Computed values

Zn3Se2S in No. 119 by PBEsol -> unit-cell volume (12 atoms) 255.7 Å³
V5Ge3 in I4/mcm by r2SCAN -> volume of the unit cell 442.9 Å³, number of formula units Z 4
CaCu2Si2N in No. 69 by LDA -> unit cell volume (Z = 4) 338.8 Å³
FeS in No. 194 by HSE06 -> unit cell volume 52.37 Å³, number of atoms in the cell 4, volume per atom 13.09 Å³
Sn7Ge3PbSi in No. 156 by vdW-DF3-opt2 -> volume of the unit cell (12 atoms) 378.7 Å³
Ti3Pt4 in No. 139 by BEEF-vdW -> volume of the conventional unit cell (14 atoms) 228.1 Å³
Ga2Al4As5P in No. 156 by r2SCAN -> volume of the unit cell (12 atoms) 269.1 Å³, volume per atom 22.43 Å³
Mo3Te4Se2 in No. 187 by r²SCAN+rVV10 -> volume of the unit cell 222.0 Å³, number of formula units Z 1, volume per atom 24.67 Å³
ZnS2 in Pa-3 by r²SCAN+D3 -> volume of the unit cell 206.6 Å³, number of atoms in the cell 12, volume per atom 17.22 Å³
Ruddlesden-Popper Sr2ZrO4 in No. 139 by PBEsol -> cell volume V 212.9 Å³, number of formula units Z 2, volume per atom 15.20 Å³
Ti3TaN2 in No. 44 by PBEsol -> volume of the conventional unit cell (12 atoms) 150.6 Å³
NbMo2 in No. 227 by SevenNet-l3i5 (machine-learned potential) -> conventional cell volume (24 atoms) 416.4 Å³
Cs4Sb2Br3Cl9 in No. 38 by HSEsol -> cell volume 1171 Å³, number of formula units Z 2
HfW2O8 in P-3m1 by PET-OMAD-S+D3(BJ) (machine-learned potential) -> conventional cell volume 172.5 Å³, number of formula units Z 1
Cu2In2S3Te in C2 by PET-MAD-S 1.6+D3(BJ) (machine-learned potential) -> cell volume V 364.7 Å³, number of formula units Z 2, volume per atom 22.80 Å³
Sr2CP2Cl2 in No. 12 by LDA -> unit-cell volume 352.5 Å³, number of atoms in the cell 14
RaCmCl5 in No. 15 by r²SCAN+rVV10 -> conventional cell volume 753.2 Å³, number of atoms in the cell 28
Hg4MgSe4Te in No. 44 by PBEsol -> cell volume (20 atoms) 593.2 Å³, volume per atom 29.66 Å³
Hf6ON in No. 148 by r²SCAN+rVV10 -> cell volume (hexagonal axes, 24 atoms) 409.9 Å³
Li4Zn2SiGeS8 in No. 5 by PBEsol -> unit cell volume (32 atoms) 619.4 Å³
CsVCl3 in No. 194 by r2SCAN -> volume of the conventional unit cell (Z = 2) 277.0 Å³, volume per atom 27.70 Å³
LiI in No. 225 by r2SCAN -> cell volume V (8 atoms) 219.2 Å³, volume per atom 27.41 Å³
Lu2Te in R-3m by r²SCAN+rVV10 -> conventional cell volume (hexagonal axes, Z = 3) 259.9 Å³
olivine LiNiPO4 by r²SCAN+U -> unit-cell volume 274.7 Å³, number of atoms in the cell 28
ordered Ga0.625Al0.375Se in No. 156 by PET-MAD-S 1.6+D3(BJ) (machine-learned potential) -> volume of the conventional unit cell 391.8 Å³, number of atoms in the cell 16
NbAl2 in No. 191 by LDA -> cell volume 46.96 Å³, number of atoms in the cell 3
CaLa2BSn in No. 12 by r2SCAN -> unit cell volume (Z = 2) 289.5 Å³
InGa2ScN4 in P-42m by PBEsol -> unit-cell volume (8 atoms) 104.2 Å³
Ta2Mo4C3N3 in No. 25 by r2SCAN -> volume of the unit cell 125.2 Å³, number of atoms in the cell 12
V2CS in P63/mmc by PBEsol -> unit cell volume 87.23 Å³, number of atoms in the cell 8
RuCu2Al3 in No. 123 by r²SCAN+rVV10+SOC -> volume of the unit cell 78.00 Å³, number of formula units Z 1, volume per atom 13.00 Å³
ZrNi2Si2 in No. 69 by LDA -> volume of the conventional unit cell 261.9 Å³, number of atoms in the cell 20